Calculated properties

According to r2SCAN, Al₃Cs₆F₁₄H₄Rb₃ [Immm] has a net magnetic moment of 0.00 μB per formula unit.
At the r2SCAN level, Zr3Te [Pm-3m] shows a net magnetic moment of 0.00 μB per formula unit.
At the r2SCAN level, Sc2Pt3Al5 [Cmc21] shows a net magnetic moment of 0.00 μB per formula unit.
According to PBE, Fe₃Mo₃Sn₂ [R-3m] (remark: another spin order may be lower) has a net magnetic moment of 5.54 μB per formula unit.
According to HSE06, Sc2TiO5 [Cmcm] has a net magnetic moment of 0.00 μB per formula unit.
According to r²SCAN+rVV10, CuMnP₂Zn [Pnma] has a net magnetic moment of 0.00 μB per formula unit.
At the r²SCAN+rVV10 level, Rb₃Mg₃CH₃Br₈ [Pnma] shows a net magnetic moment of 0.00 μB per formula unit.
At the r2SCAN level, GaGeMn₂Th [I4mm] shows a net magnetic moment of 0.00 μB per formula unit.
According to r2SCAN, AsBiMn₂Na₂ [P4mm] (remark: other calculations of this phase find no net moment) has a net magnetic moment of 8.49 μB per formula unit.
According to r2SCAN, Bi₂OSc₄ [I4/mmm] has a net magnetic moment of 0.00 μB per formula unit.
According to r2SCAN, BeMgO₂ [P3₁21] has a net magnetic moment of 0.00 μB per formula unit.
According to r2SCAN, W2Ge [Pmma] has a net magnetic moment of 0.00 μB per formula unit.
According to r2SCAN, Mo₂Nb₃Ta₂ [R-3m] has a net magnetic moment of 0.00 μB per formula unit.
At the PBEsol level, L12 Fe3Pd [Pm-3m] shows a net magnetic moment of 8.36 μB per formula unit.
At the HSE06 level, F₂FeO₂Sb [C2/c] shows a net magnetic moment of 0.00 μB per formula unit.
According to r2SCAN, HfTi2C2 [R-3m] has a net magnetic moment of 0.00 μB per formula unit.
According to r²SCAN+U, Cr₂La₂O₅ [P4₂/m] has a net magnetic moment of 0.00 μB per formula unit.
According to HSE06, BNOSr [R3c] has a net magnetic moment of 0.00 μB per formula unit.
At the LDA level, VFeCoRh [Pmmm] (remark: another spin order may be lower) shows a net magnetic moment of 1.13 μB per formula unit.
According to r2SCAN, InLiO₂ [R-3m] has a net magnetic moment of 0.00 μB per formula unit.
According to r²SCAN+rVV10, Al₂AsSb [I-42d] has a net magnetic moment of 0.00 μB per formula unit.
According to r2SCAN, FeSe₄V₂ [Pm] has a net magnetic moment of 0.09 μB per formula unit.
At the r²SCAN+rVV10 level, Cd₅Se₄Te [P3m1] shows a net magnetic moment of 0.00 μB per formula unit.
According to GAM, Ce₂Cl₂SeTe [P4mm] (remark: another spin order may be lower) has a net magnetic moment of 2.00 μB per formula unit.